r2SCAN with HSE06 band edges gives a Bi-on-Ba antisite defect (Bi<sub>Ba</sub>) in monoclinic Ba<sub>2</sub>BiO<sub>6</sub>Ta (in the growth that favours it most) (remark: further charges may be stable; The perfect crystal gains by a distortion that a defect or a carrier set off in another calculation, so it is probably unstable at 0 K, and these numbers are for the undistorted form) a formation energy with Fermi level at valence band top (charge +3) of -1.17 eV, a formation energy with Fermi level at valence band top (charge 0) of 2.15 eV, a formation energy with Fermi level at valence band top (charge -1) of 4.10 eV, a formation energy with Fermi level at valence band top (charge -2) of 6.20 eV and a formation energy with Fermi level at valence band top (charge -3) of 8.06 eV.
r2SCAN+rVV10 gives I<sub>6</sub>NaPuTl<sub>2</sub> (R3) a mean electron effective mass of 19.00 m_e.
r2SCAN+U gives Fe1 Mo1 O7 V1 (P-1) a field gradient Vzz (Mo) of -3.80 ×10²¹ V/m², a field gradient's asymmetry (Mo) of 0.51, a quadrupole coupling size (Mo) of 2.02 MHz and a highest NQR line (Mo) of 0.580 MHz.
r2SCAN+rVV10 predicts that silicon diselenide (P2<sub>1</sub>/c) (at 300 K) has a frequency below which heat is carried in 100 nm grains (50%) of 43 cm-1 and a frequency below which heat is carried in 100 nm grains (90%) of 160 cm-1.
DFT-r2SCAN gives CuIn<sub>2</sub>La (I4/mmm) a permittivity at 633 nm (ε1) of -13 and a permittivity at 633 nm (ε2) of 18.
DFT-r2SCAN gives Ag<sub>2</sub>LaY (P4/mmm) a shear modulus of 21.3 GPa, a Young's modulus of 57.3 GPa, a Poisson ratio of 0.35, a density of 7.18 g/cm³, a hydrostatic bulk modulus of 62.5 GPa and a universal anisotropy index of 0.51.
DFT-HSE06 predicts that F on S's site in Ag2Al2Se3S (C2) has a transition level above valence band (+1/-1) of 1.89 eV and a transition level below conduction band (+1/-1) of 0.61 eV.
DFT-HSE06 predicts that CrCsP<sub>2</sub>S<sub>6</sub>Se (C2) has a computed least direct gap of 3.11 eV.
DFT-PBEsol predicts that Ni2AlP (P21/c) has a density of states within about 0.4 eV of the Fermi level of 0.326 states/eV per atom, a shear modulus (Hill average) of 74.19 GPa, a Young's modulus (Hill average) of 193.8 GPa, a Poisson's ratio (Hill average) of 0.306, a longitudinal speed of sound in a polycrystal of 6.646 km/s and a transverse speed of sound in a polycrystal of 3.511 km/s.
DFT-HSE06 predicts that AgIrPtSc (F-43m) has a volume of 16 Å³/atom.
DFT-r2SCAN gives Mn3Zn5 (Cmmm) a width of hyperbolic range of 0.00 eV and a mean interband ε2 from 800 to 2500 nm of 38.
DFT-r2SCAN gives ABBF (R3) a powder d of 0.41 pm/V, a largest d with pump and harmonic polarised alike of 0.59 pm/V and a Miller ratio of 0.219 pm/V.
HSE06 + spin-orbit coupling gives GaAs/Al0.375Ga0.625As0.75P0.25 on GaAs(001) an electron barrier from the first layer into the second of 0.281 eV, a hole barrier from the first layer into the second of 0.293 eV, a computed first layer's gap of 1.304 eV and a computed second layer's gap of 1.878 eV.
Experimentally, Na2Sn(OH)6 (R-3) has a refractive index of 1.582 (at 589 nm, greatest principal value). DFT-HSE06 gives sodium hexahydroxostannate (R-3) an electronic permittivity of 2.46, a refractive index of 1.57, a birefringence of 0.002, a reflectance below the gap of 0.049 and an electronic polarisability of 10.9 Å³ per formula unit.
DFT-r2SCAN predicts that Al 2p core-level photoemission in AlS<sub>5</sub>ScSr<sub>2</sub> (Cmc2<sub>1</sub>) (reference: aluminium, in space group 225) has a binding energy from the valence band top of 72.95 eV, a binding energy shift of 0.25 eV, an initial state part of the shift of -1.02 eV and a screening part of the shift of 1.28 eV.
DFT-r2SCAN predicts that FeNiRhGa (F-43m) has a states at the Fermi level per eV per atom of its element (Fe 3d) of 1.22, a states at the Fermi level per eV per atom of its element (Ni 3d) of 1.37, a states at the Fermi level per eV per atom of its element (Rh 4d) of 0.72, a states at the Fermi level per eV per atom of its element (Ga 4s) of 0.040 and a states at the Fermi level per eV per atom of its element (Ga 4p) of 0.34.
r2SCAN+rVV10 with HSE06 band edges gives a Zn-on-As antisite defect (Zn<sub>As</sub>) in leiteite zinc metaarsenite (site 4e at 0.01 0.73 0.09) (remark: further charges may be stable) a transition level above valence band (0/-1) of 1.42 eV and a transition level below conduction band (0/-1) of 3.42 eV.
r2SCAN with HSE06 band edges gives Fe incorporated on the Ca sublattice (Fe<sub>Ca</sub>) in Ca<sub>3</sub>O<sub>4</sub>Sr (Pm-3m) (in the growth that favours it most) a formation energy with Fermi level in mid gap of 1.51 eV.
r2SCAN+rVV10 predicts that amorphous Si<sub>0.66</sub>Mg<sub>0.26</sub>La<sub>0.08</sub>O<sub>1.7</sub> (remark: a learned potential made the glass) has a harmonic heat capacity (100 K) of 0.250 J/(g K), a harmonic heat capacity (150 K) of 0.392 J/(g K), a harmonic heat capacity (200 K) of 0.508 J/(g K), a harmonic heat capacity (250 K) of 0.602 J/(g K), a harmonic heat capacity (300 K) of 0.678 J/(g K) and a harmonic heat capacity (400 K) of 0.791 J/(g K).
DFT-HSE06 predicts that TaTi<sub>4</sub>Tl<sub>3</sub> (Cmmm) has a computed band gap of 0.0 eV.
r2SCAN+rVV10 gives C4H6N4O (P21/c) an energy above hull of 61 meV/atom, a cohesive energy of 4.78 eV/atom and a density of 1.73 g/cm³.
r2SCAN with HSE06 band edges gives a crystalline Tc/amorphous Al<sub>2</sub>O<sub>3</sub> gate stack, interfacial oxygen 2 nm⁻² (remark: a learned potential made the glass; doubtful) a hole barrier of 3.884 eV.
LAK gives O<sub>6</sub>SnSrZr<sub>2</sub> (R3) (at 8 GPa) (remark: doubtful) a hole mass (harmonic mean over directions) of 3.324 m_e.
DFT-r2SCAN gives B<sub>12</sub>H<sub>12</sub>Ho (C2/c) an electron mass within layers of 1.4 m_e, an electron density of states mass of 1.6 m_e, an effective density of conduction states at 300 K of 5e+19 per cm³, a distance to the next conduction band of its spin of 0.04 eV, a hole mass of 5.3 m_e and a hole mass within layers of 3.6 m_e.
DFT-r2SCAN gives Ba<sub>7</sub>In<sub>2</sub>Pd<sub>2</sub> (Cmmm) an electrons per atom (filled shells, In 5p) of 3.0 and a band centre from the Fermi level (filled shells, In 5p) of -1.06 eV.
DFT-PBEsol predicts that Ga<sub>4</sub>LuN<sub>5</sub> (I4/m) (remark: without LO-TO splitting) has a highest zone-center phonon frequency of 664 cm-1.
r2SCAN with HSE06 band edges gives S incorporated on the F sublattice (S<sub>F</sub>) in rutile magnesium fluoride (remark: further charges may be stable) a zero phonon line (hole capture at charge -1) of 5.68 eV, a relaxation energy (hole capture at charge -1) of 2.07 eV, a mean phonon energy (hole capture at charge -1) of 45 meV, a lower bound on the Huang Rhys factor (hole capture at charge -1) of 46.4, a classical barrier to nonradiative capture (hole capture at charge -1) of 1.57 eV and an emission peak if radiative (hole capture at charge -1) of 3.61 eV.
r2SCAN + spin-orbit coupling gives p-type carriers in La<sub>2</sub>MgO<sub>6</sub>Pt (R-3) a Seebeck coefficient at 900 K (doping 1e+18 per cm³) of 814 μV/K, a Seebeck coefficient at 900 K (doping 1e+19 per cm³) of 616 μV/K, a Seebeck coefficient at 900 K (doping 1e+20 per cm³) of 417 μV/K and a Seebeck coefficient at 900 K (doping 1e+21 per cm³) of 218 μV/K.
DFT-HSE06 predicts that CaCl<sub>5</sub>CsTl<sub>2</sub> (Immm) has a computed least direct gap of 4.98 eV, a computed band gap with spin-orbit coupling of 4.64 eV and a computed least direct gap with spin-orbit coupling of 4.64 eV.
PET-OMat-S (machine-learned potential) gives BCNi<sub>2</sub> (C2/m) (2 + 2 superlattice) a shear modulus (Hill average) of 70.55 GPa, a Young's modulus (Hill average) of 190.9 GPa, a Poisson's ratio (Hill average) of 0.353, a longitudinal speed of sound in a polycrystal of 6.625 km/s, a transverse speed of sound in a polycrystal of 3.158 km/s and an elastic Debye temperature of 523.8 K.
r2SCAN+D3(BJ) predicts that Sn<sub>2</sub>Te<sub>6</sub>Ti (R-3) has a formation energy of -0.3 eV/atom.
r2SCAN+rVV10 predicts that Br<sub>3</sub>H<sub>3</sub>NY (P-1) has a volume of 21 Å³/atom.